Calculated properties

ZnInAsTe [R3m, No. 160], tellurium on the arsenic site (Te_As), under the most favorable growth conditions for the defect by r2SCAN+rVV10 with HSE06 band edges → defect formation energy ΔHD,q (q = +1, EF = EV) -0.42 eV, defect formation energy ΔHD,q (q = 0, EF = EV) 0.59 eV
InS [Pnnm, No. 58], chlorine at the sulfur position (Cl_S), under the most favorable growth conditions for the defect by r2SCAN with HSE06 band edges → defect formation energy ΔHD,q (q = +1, EF = EV) -0.99 eV
DyBi₂O₄I [P4/mmm, No. 123], dysprosium vacancy (V_Dy), under the most favorable growth conditions for the defect by r2SCAN with HSE06 band edges → defect formation energy ΔHD,q (q = +1, EF = EV) 6.26 eV, defect formation energy ΔHD,q (q = -2, EF = EV) 6.87 eV, defect formation energy ΔHD,q (q = -3, EF = EV) 7.38 eV
Zn2Te3O8 [C2/c], F on O's site, site 8f at 0.2 0.39 0.19, in the growth that favours it most by r2SCAN with HSE06 band edges → defect formation energy ΔHD,q (q = +1, EF = EV) -1.85 eV, defect formation energy ΔHD,q (q = 0, EF = EV) 1.52 eV, defect formation energy ΔHD,q (q = -1, EF = EV) 4.46 eV
ScWN₃ [P2₁/m, No. 11], zirconium at the scandium position (Zr_Sc), assuming phase equilibrium with the bulk decomposition products by r2SCAN with HSE06 band edges (remark: further charges may be stable) → defect formation energy ΔHD,q (q = +1, EF = EV) -1.88 eV
Na₄GeO₄ [P-1, No. 2], carbon at the oxygen position (C_O), Wyckoff position 2i (0.35, 0.85, 0.93), at the chemical potential limit that most favours the defect by r2SCAN with HSE06 band edges → defect formation energy ΔHD,q (q = +4, EF = EV) -3.88 eV, defect formation energy ΔHD,q (q = +3, EF = EV) -3.02 eV, defect formation energy ΔHD,q (q = +1, EF = EV) 0.83 eV, defect formation energy ΔHD,q (q = 0, EF = EV) 3.50 eV, defect formation energy ΔHD,q (q = -1, EF = EV) 7.40 eV
CdZnSe₂ [R3m, No. 160], nitrogen at the selenium position (N_Se), 3a site (0, 0, 0.62), most favorable growth conditions for the defect by r2SCAN+rVV10 with HSE06 band edges → defect formation energy ΔHD,q (q = +1, EF = EV) 3.73 eV, defect formation energy ΔHD,q (q = 0, EF = EV) 3.01 eV, defect formation energy ΔHD,q (q = -1, EF = EV) 3.09 eV
Cd₂Sn₂AsP₃ [C2, No. 5], phosphorus vacancy (V_P), 4c site at fractional coordinates (0.25, 0.26, 0.74), growth optimized for forming this defect by r2SCAN+rVV10 with HSE06 band edges (remark: further charges may be stable) → defect formation energy ΔHD,q (q = 0, EF = EV) 1.38 eV, defect formation energy ΔHD,q (q = -1, EF = EV) 2.11 eV, defect formation energy ΔHD,q (q = -2, EF = EV) 3.64 eV
Sr₄Ta₂O₉ [P6₃/m, No. 176], tantalum on the strontium site (Ta_Sr), 2b lattice site, (x, y, z) = (0, 0, 0), growth limit where this defect forms most easily by r2SCAN with HSE06 band edges (remark: From another starting structure this defect rearranged the whole cell, so a lower form exists, its energies are upper limits, and its levels may be wrong) → defect formation energy ΔHD,q (q = +3, EF = EV) -9.56 eV, defect formation energy ΔHD,q (q = +2, EF = EV) -5.35 eV, defect formation energy ΔHD,q (q = 0, EF = EV) 4.01 eV, defect formation energy ΔHD,q (q = -1, EF = EV) 8.99 eV, defect formation energy ΔHD,q (q = -2, EF = EV) 14.65 eV
MgZn₂O₃ [Imm2, No. 44], oxygen self-interstitial (Oᵢ), under the most favorable growth conditions for the defect by r2SCAN with HSE06 band edges (remark: further charges may be stable) → defect formation energy ΔHD,q (q = 0, EF = EV) 3.06 eV, defect formation energy ΔHD,q (q = -1, EF = EV) 5.79 eV, defect formation energy ΔHD,q (q = -2, EF = EV) 9.15 eV
MgZnSe2 [Pmn21], Al on Mg's site, in the growth that favours it most by r2SCAN+rVV10 with HSE06 band edges → defect formation energy ΔHD,q (q = +1, EF = EV) -1.84 eV, defect formation energy ΔHD,q (q = 0, EF = EV) 1.10 eV, defect formation energy ΔHD,q (q = -1, EF = EV) 4.64 eV
SrC₂O₂N₂ [R3c, No. 161], sulfur at the nitrogen position (S_N), 18b (0.02, 0.12, 0.64), μi set by the competing phases the host would decompose into by r2SCAN with HSE06 band edges → defect formation energy ΔHD,q (q = 0, EF = EV) 4.25 eV, defect formation energy ΔHD,q (q = -1, EF = EV) 9.17 eV